{"compound": "hexagonal TlTa6Se8", "space_group": "No. 174", "method": "r²SCAN", "crystallographic density Dx [g/cm^3]": 10.34, "energy relative to competing phases [meV per atom]": 31, "cohesive energy (E_coh) [eV/atom]": 5.46, "N(EF) [per eV per atom]": 0.26}
{"compound": "tetragonal vanadium antimonate", "space_group": "No. 88", "method": "r²SCAN", "crystallographic density Dx [g/cm^3]": 5.46, "cohesive energy (E_coh) [eV/atom]": 5.07, "expt.": "VSbO4 (P42/mnm): density = 5980 kg/m³"}
{"compound": "monoclinic La2RuZn2", "space_group": "No. 12", "method": "r²SCAN", "remark": "elastically unstable", "crystallographic density Dx [g/cm^3]": 7.17}
{"compound": "melt-quenched amorphous O-Al (40 at.% Al, balance O)", "method": "r2SCAN+rVV10", "remark": "a learned potential made the glass", "mass density ρm [g/cm^3]": 3.14}
{"compound": "monoclinic Hf4CoNi3Si4", "space_group": "No. 6", "method": "r²SCAN", "crystallographic density Dx [g/cm^3]": 10.25, "mean nearest-neighbour (NN) spacing [angstrom]": 2.444, "lattice constant a [angstrom]": 6.388, "unit-cell edge length b [angstrom]": 3.767, "length of lattice vector c [angstrom]": 7.147, "conventional unit cell angle β [deg]": 90.15}
{"compound": "melt-quenched amorphous Hf0.76Al0.19Nb0.05O1.93", "method": "r2SCAN+rVV10", "remark": "a learned potential made the glass", "dens. [g/cm^3]": 8.270, "modulus of elasticity in tension [GPa]": 143.005, "mean coordination of the cations": 6.050, "mean bond length [angstrom]": 2.057, "energy of formation from the elements [eV/atom]": -3.588}
{"compound": "monoclinic Ir2O5", "space_group": "No. 15", "method": "r²SCAN", "crystallographic density Dx [g/cm^3]": 10.41, "energy relative to competing phases [meV per atom]": 64, "cohesive energy (E_coh) [eV/atom]": 4.82, "N(EF) [per eV per atom]": 0.40}
{"compound": "cubic Rb2TlBO3", "space_group": "No. 198", "method": "r²SCAN", "crystallographic density Dx [g/cm^3]": 5.10, "cohesive energy (E_coh) [eV/atom]": 4.46}
{"compound": "AgAuRu2Se5", "space_group": "Pca21", "method": "r2SCAN+rVV10", "crystallographic density Dx [g/cm^3]": 9.07, "energy relative to competing phases [meV per atom]": 65, "cohesive energy (E_coh) [eV/atom]": 4.10, "N(EF) [per eV per atom]": 0.16}
{"compound": "cubic Fe3Ga3Ge4", "space_group": "No. 229", "method": "r²SCAN", "crystallographic density Dx [g/cm^3]": 7.27, "energy relative to competing phases [meV per atom]": 145, "cohesive energy (E_coh) [eV/atom]": 3.73, "N(EF) [per eV per atom]": 0.23}
{"compound": "trigonal In2Sn25S51", "space_group": "No. 143", "method": "HSE06+D3", "crystallographic density Dx [g/cm^3]": 4.74}
{"compound": "tetragonal RuPdZnTe", "space_group": "No. 115", "method": "r²SCAN", "crystallographic density Dx [g/cm^3]": 8.41, "energy relative to competing phases [meV per atom]": 268, "cohesive energy (E_coh) [eV/atom]": 3.71, "N(EF) [per eV per atom]": 0.44}
{"compound": "orthorhombic La4NiSi3", "space_group": "No. 25", "method": "r²SCAN", "crystallographic density Dx [g/cm^3]": 5.71}
{"compound": "melt-quenched amorphous S0.37Se0.37Ge0.26", "method": "a learned potential", "dens. [g/cm^3]": 3.113, "number density [atoms/nm³]": 31.266, "mean coordination number": 2.527}
{"compound": "melt-quenched amorphous Ge0.5Te0.3Sb0.15Sn0.05", "method": "r2SCAN+rVV10", "remark": "a learned potential made the glass", "mass density ρm [g/cm^3]": 5.64}
{"compound": "melt-quenched amorphous Si0.58Al0.42O1.79", "method": "r2SCAN+rVV10", "remark": "a learned potential made the glass", "dens. [g/cm^3]": 2.414, "modulus of elasticity in tension [GPa]": 80.916, "mean coordination of the cations": 4.092, "mean bond length [angstrom]": 1.689, "energy of formation from the elements [eV/atom]": -3.017}
{"compound": "double perovskite La2MgHfO6", "method": "r²SCAN", "crystallographic density Dx [g/cm^3]": 7.28, "energy relative to competing phases [meV per atom]": -3, "cohesive energy (E_coh) [eV/atom]": 6.93}
{"compound": "orthorhombic Sr2BeSb2", "space_group": "No. 72", "method": "r2SCAN+rVV10", "crystallographic density Dx [g/cm^3]": 4.77, "energy relative to competing phases [meV per atom]": 4, "cohesive energy (E_coh) [eV/atom]": 3.59}
{"compound": "hexagonal La5Sn3N", "space_group": "No. 193", "method": "r²SCAN", "crystallographic density Dx [g/cm^3]": 6.61}
{"compound": "orthorhombic Zn2SbAs", "space_group": "No. 29", "method": "r²SCAN", "crystallographic density Dx [g/cm^3]": 6.22, "energy relative to competing phases [meV per atom]": 46, "cohesive energy (E_coh) [eV/atom]": 2.22}
{"compound": "orthorhombic Ag2HfSiO5", "space_group": "No. 33", "method": "r²SCAN", "crystallographic density Dx [g/cm^3]": 7.31, "energy relative to competing phases [meV per atom]": 44, "cohesive energy (E_coh) [eV/atom]": 5.75}
{"compound": "triclinic InNbRuS5", "space_group": "No. 1", "method": "r2SCAN+rVV10", "crystallographic density Dx [g/cm^3]": 5.01, "energy relative to competing phases [meV per atom]": 117, "cohesive energy (E_coh) [eV/atom]": 4.78, "N(EF) [per eV per atom]": 0.11}
{"compound": "stannite copper cadmium germanium sulfide", "method": "r²SCAN", "crystallographic density Dx [g/cm^3]": 4.620, "mean nearest-neighbour (NN) spacing [angstrom]": 2.300, "lattice constant a [angstrom]": 5.498, "length of lattice vector c [angstrom]": 10.47, "⟨d⟩ from the S site to its 4 NNs [angstrom]": 2.350, "expt.": "Cu2CdGeS4 (orthorhombic, Pmn21): density = 4.6067 g/cm³ (X-ray density)"}
{"compound": "tetragonal YCuZnGa2", "space_group": "No. 107", "method": "r²SCAN", "crystallographic density Dx [g/cm^3]": 6.816, "mean nearest-neighbour (NN) spacing [angstrom]": 2.531, "lattice constant a [angstrom]": 4.082, "length of lattice vector c [angstrom]": 10.45, "⟨d⟩ from the Ga site to its 8 NNs [angstrom]": 2.692}